First-principles data

With Meep, on r2SCAN, we obtain for NaBaNb<sub>2</sub>O<sub>6</sub> [#225] a wire-grid polarization extinction ratio (PER) at 248 nm of 23.2 dB and a transmittance of the wire-grid polarizer at 248 nm of 50 %.